Computed values

PET-MAD-S 1.6 (machine-learned potential) run on BeAg₂HfS₄ (I-42m) finished: unit cell volume (Z = 2) = 338.7 Å³, volume per atom = 21.17 Å³
r²SCAN+U run on Rb₂FeF₅ (Pnma) finished: unit cell volume = 525.4 Å³, number of atoms in the cell = 32
hybrid DFT (HSE06) run on L10 FePt (P4/mmm) finished: cell volume = 28.34 Å³, number of formula units Z = 1, volume per atom = 14.17 Å³
DFT (r2SCAN) run on LaScNi₄ (P6/mmm) finished: cell volume (6 atoms) = 101.0 Å³, volume per atom = 16.84 Å³
DFT (PBEsol) run on fluorite-type SrCl2 (Fm-3m) finished: volume of the conventional unit cell = 330.5 Å³, number of atoms in the cell = 12
DFT (PBEsol) run on W₃Ta₃B₂P₂ (Amm2) finished: cell volume V (20 atoms) = 263.5 Å³
r²SCANh run on Ca₇Cu₁₆CrS₁₆ (C2/m) finished: volume of the unit cell = 1358 Å³, number of atoms in the cell = 80, volume per atom = 16.97 Å³
BEEF-vdW run on SnCu2SbBi2 (Cm) finished: conventional cell volume = 311.7 Å³, number of atoms in the cell = 12, volume per atom = 25.97 Å³
DFT (PBEsol) run on Ta₂NbP₃ (R32) finished: unit-cell volume (hexagonal axes) = 279.1 Å³, number of atoms in the cell = 18, volume per atom = 15.51 Å³
PBE+D3(BJ) run on Mg3SbBi (P3m1) finished: unit-cell volume (Z = 1) = 131.1 Å³
r²SCAN+rVV10 run on LaAl₃O₆ (C2/c) finished: unit cell volume = 516.0 Å³, number of atoms in the cell = 40
hybrid DFT (HSE06) run on La₆BiSe₁₂ (R-3) finished: unit cell volume (hexagonal axes, 57 atoms) = 1781 Å³
DFT (r2SCAN) run on Ag2LaPtGa (I4mm) finished: unit cell volume (Z = 2) = 207.6 Å³
OFR2 run on NbNi2Al (P4/mmm) finished: volume of the unit cell = 50.93 Å³, number of formula units Z = 1, volume per atom = 12.73 Å³
DFT (PBEsol) run on PbSb2O6-type CaSb2O6 (P-31m) finished: unit cell volume = 120.0 Å³, number of formula units Z = 1, volume per atom = 13.34 Å³
SevenNet-0 (machine-learned potential) run on Cr₂WTa₃C₆ (P3) finished: unit cell volume (12 atoms) = 132.3 Å³